Calculated properties

GGA-PBEsol run on In2Te3 in R-3c, no. 167 finished: volume of the conventional unit cell (hexagonal axes) = 957.9 Å³, number of formula units Z = 6
rev-vdW-DF2 run on PtRh2Al4 in Cmmm finished: volume of the conventional unit cell (Z = 2) = 210.5 Å³
DFT-LDA run on C in R-3m, no. 166 finished: volume of the conventional unit cell (hexagonal axes, 12 atoms) = 107.9 Å³
r²SCAN run on Ir3Y5 in P6_3/mcm, no. 193 finished: volume of the conventional unit cell = 373.9 Å³, number of atoms in the cell = 16, volume per atom = 23.37 Å³
AM05 run on Sr2GaTaO6 in C2/m finished: volume of the conventional unit cell = 245.3 Å³, number of formula units Z = 2, volume per atom = 12.26 Å³
PET-OMAD-S (machine-learned potential) run on ZnGaAg2Sr in Imm2, no. 44 (remark: doubtful: it relaxed to a cell whose proportions differ from the given one's by over 8%) finished: volume of the conventional unit cell = 211.5 Å³, number of formula units Z = 2
GGA-PBEsol run on BiSc3Se4S2 in P2_1/m, no. 11 finished: volume of the conventional unit cell (Z = 2) = 444.3 Å³, volume per atom = 22.21 Å³
r²SCAN run on Al46Cu3Rh6 in I4, no. 79 finished: volume of the conventional unit cell = 1782 Å³, number of atoms in the cell = 110
PET-OMAD-S (machine-learned potential) run on Pb2ZnTe3 in P-3m1 finished: volume of the conventional unit cell = 176.9 Å³, number of formula units Z = 1
optB86b-vdW run on Nb2TiZr3N6 in C2/m, no. 12 finished: volume of the conventional unit cell = 269.7 Å³, number of formula units Z = 2, volume per atom = 11.24 Å³
r2SCAN+D4 run on AlInSb2 in P-4m2, no. 115 finished: volume of the conventional unit cell = 127.5 Å³, number of atoms in the cell = 4, volume per atom = 31.87 Å³
PET-OMat-S (machine-learned potential) run on Mo3W2Ta2 in C2/m, no. 12 finished: volume of the conventional unit cell (Z = 2) = 231.0 Å³
r²SCAN run on TaIrO4 in I4_1md, no. 109 finished: volume of the conventional unit cell (24 atoms) = 272.4 Å³
r²SCAN run on MgSr2BaSi2O8 in P-3m1, no. 164 finished: volume of the conventional unit cell (Z = 1) = 183.4 Å³
r2SCAN+D4 run on MgZnO2 in P-3m1 finished: volume of the conventional unit cell = 113.2 Å³, number of formula units Z = 3
r2SCAN+U run on V4LiO10 in Pm, no. 6 finished: volume of the conventional unit cell (15 atoms) = 185.5 Å³
GGA-PBEsol run on Sr2CaGeO in P4/mmm finished: volume of the conventional unit cell (5 atoms) = 117.5 Å³
PET-OMat-S (machine-learned potential) run on Al2TaTi5C4 in P3m1, no. 156 finished: volume of the conventional unit cell (Z = 1) = 154.7 Å³
HSE run on Ga3PtMg in I4mm, no. 107 finished: volume of the conventional unit cell = 178.6 Å³, number of formula units Z = 2, volume per atom = 17.86 Å³
r2SCAN+rVV10 run on fcc Ir in Fm-3m finished: volume of the conventional unit cell (4 atoms) = 56.89 Å³
r²SCAN run on Ca5CrSe6 in C2/m finished: volume of the conventional unit cell = 602.6 Å³, number of formula units Z = 2
r²SCAN run on Pb4SSe2Te in R3m, no. 160 finished: volume of the conventional unit cell (hexagonal axes) = 719.7 Å³, number of formula units Z = 3, volume per atom = 29.99 Å³
GGA-PBEsol run on HfPb4Ba2O8 in I4/mmm, no. 139 finished: volume of the conventional unit cell (30 atoms) = 555.4 Å³, volume per atom = 18.51 Å³
GGA-PBEsol run on cuprite Cu2O finished: volume of the conventional unit cell = 75.25 Å³, number of formula units Z = 2, volume per atom = 12.54 Å³